* Ge2MoZr2 (#127), (100) surface, 10.2 Å thick: rev-vdW-DF2 density of electronic states g(E) within roughly 0.2 eV on either side of the Fermi level 0.859 states/eV per atom
* GeMn2Pt (#123), under uniaxial strain of -3.6% in the [100] direction, other dimensions fixed: WC density of electronic states g(E) within roughly 0.2 eV on either side of the Fermi level 0.784 states/eV per atom, Fermi-surface average of v_F 2.502 10⁵ m/s, spin polarisation near the Fermi level -29.83 %, highest spin moment of any atom 3.024 μB
* AuLaSiZn2 (#44): SCAN density of electronic states g(E) within roughly 0.2 eV on either side of the Fermi level 0.332 states/eV per atom
* B2 RuV, (111) plane strained biaxially by -3%, remaining dimensions unchanged: DFT-r2SCAN density of electronic states g(E) within roughly 0.2 eV on either side of the Fermi level 1.382 states/eV per atom, Fermi-surface average of v_F 3.469 10⁵ m/s, strain-induced change in total energy 49.40 meV per atom, mean biaxial stress (tension positive) -21.55 GPa
* CuIn2SnBi (P3m1): DFT-PBEsol density of electronic states g(E) within roughly 0.2 eV on either side of the Fermi level 0.521 states/eV per atom
* CGeZr2 MAX phase: DFT (LDA) density of electronic states g(E) within roughly 0.2 eV on either side of the Fermi level 0.374 states/eV per atom
* CoF6Ga (#148), at 10 gigapascals: DFT-PBEsol density of electronic states g(E) within roughly 0.2 eV on either side of the Fermi level 0.729 states/eV per atom, spin polarisation near the Fermi level -100 %, highest spin moment of any atom 3.108 μB
* GaMgTiZn (#47): AM05 density of electronic states g(E) within roughly 0.2 eV on either side of the Fermi level 0.456 states/eV per atom, Fermi-surface average of v_F 4.337 10⁵ m/s
* AgPd2Sn (#99): DFT-r2SCAN density of electronic states g(E) within roughly 0.2 eV on either side of the Fermi level 0.446 states/eV per atom
* InTa8 (#139): HISS density of electronic states g(E) within roughly 0.2 eV on either side of the Fermi level 0.711 states/eV per atom
* Au2NiSn (R3m): DFT (LDA) density of electronic states g(E) within roughly 0.2 eV on either side of the Fermi level 0.548 states/eV per atom, Fermi-surface average of v_F 6.066 10⁵ m/s
* C3GeSi4 (#215), at 1.5 gigapascals: DFT-HSE06 density of electronic states g(E) within roughly 0.2 eV on either side of the Fermi level 0.063 states/eV per atom
* Ru3Ir2Co2 (R-3m): rMS-RPBEl density of electronic states g(E) within roughly 0.2 eV on either side of the Fermi level 1.111 states/eV per atom, spin polarisation near the Fermi level -18.76 %, highest spin moment of any atom 1.778 μB
* LiMgLa2Ru2Si4 (C222): DFT-r2SCAN density of electronic states g(E) within roughly 0.2 eV on either side of the Fermi level 0.695 states/eV per atom
* NiPdSi2 (#99): mTASK density of electronic states g(E) within roughly 0.2 eV on either side of the Fermi level 0.245 states/eV per atom, Fermi-surface average of v_F 7.132 10⁵ m/s
* As2CuY2, slab cut parallel to the (11-20) plane, thickness t ≈ 8 Å (ordered-cell indices), Ag substitution at the outermost Cu sites: DFT (LDA) density of electronic states g(E) within roughly 0.2 eV on either side of the Fermi level 0.482 states/eV per atom
* η-AuSn4 (#68): AM05 density of electronic states g(E) within roughly 0.2 eV on either side of the Fermi level 0.447 states/eV per atom
* Ta5Fe4Co (P4/mmm): PBEsol+SOC density of electronic states g(E) within roughly 0.2 eV on either side of the Fermi level 0.845 states/eV per atom, highest spin moment of any atom 1.173 μB, maximum absolute m_orb over all atomic sites 0.088 μB
* FeNi2, slab cut parallel to the (001) plane, slab thickness of about 9 Å: DFT-PBEsol density of electronic states g(E) within roughly 0.2 eV on either side of the Fermi level 0.937 states/eV per atom, spin polarisation near the Fermi level -61.21 %, highest spin moment of any atom 3.020 μB
* Co2MoRu (#139): WC density of electronic states g(E) within roughly 0.2 eV on either side of the Fermi level 1.126 states/eV per atom, Fermi-surface average of v_F 2.648 10⁵ m/s
* C2Sn2TiZr3 (#156), uniaxial strain ∥ [11-20]: +3.6%: optB86b-vdW density of electronic states g(E) within roughly 0.2 eV on either side of the Fermi level 0.448 states/eV per atom
* AlMnNb (#194), keeping the TiNbAl lattice: DFT-PBEsol (remark: doubtful) density of electronic states g(E) within roughly 0.2 eV on either side of the Fermi level 0.763 states/eV per atom
* CrZn3Zr4 (#123), (110) surface, 6.9 Å thick: DFT-PBEsol density of electronic states g(E) within roughly 0.2 eV on either side of the Fermi level 1.057 states/eV per atom, spin polarisation near the Fermi level -6.94 %, highest spin moment of any atom 1.630 μB
* Pd3Se2 (R32), (0001) surface, 13.0 Å film: DFT-r2SCAN density of electronic states g(E) within roughly 0.2 eV on either side of the Fermi level 0.649 states/eV per atom
* rhombohedral perovskite CuLaO3, uniaxial strain ∥ [0001]: -3%: BEEF-vdW density of electronic states g(E) within roughly 0.2 eV on either side of the Fermi level 0.306 states/eV per atom, strain-induced change in total energy 6.508 meV per atom, σ_uniaxial (tensile > 0) -5.530 GPa
* Pt4Y5 (#12): DFT-r2SCAN density of electronic states g(E) within roughly 0.2 eV on either side of the Fermi level 0.649 states/eV per atom
* Sb4SeTe5 (Imm2): r²SCAN-L density of electronic states g(E) within roughly 0.2 eV on either side of the Fermi level 0.586 states/eV per atom
* As3Ir4La2Mn (#115): MGGAC (remark: not the ground state) density of electronic states g(E) within roughly 0.2 eV on either side of the Fermi level 0.414 states/eV per atom, spin polarisation near the Fermi level -16.71 %, highest spin moment of any atom 3.709 μB
* Cu2AuSn2 (P3m1): DFT-r2SCAN density of electronic states g(E) within roughly 0.2 eV on either side of the Fermi level 0.366 states/eV per atom, direction-averaged ω_p 6.768 eV, free-carrier plasma energy in the ab plane 7.161 eV, ħω_p,c 5.902 eV, (ρλ)_avg over directions 10.86 10⁻¹⁶ Ω m², product of resistivity and electron mean free path in the ab plane 10.10 10⁻¹⁶ Ω m²
* AuPd2InSn2 (P-3m1), (10-10) surface, 11.9 Å film: DFT-PBEsol density of electronic states g(E) within roughly 0.2 eV on either side of the Fermi level 0.379 states/eV per atom
* MgY2 (#123), (110) surface, 10.3 Å thick: mBEEF density of electronic states g(E) within roughly 0.2 eV on either side of the Fermi level 1.261 states/eV per atom
* Li2Si (#166): optB88-vdW density of electronic states g(E) within roughly 0.2 eV on either side of the Fermi level 0.188 states/eV per atom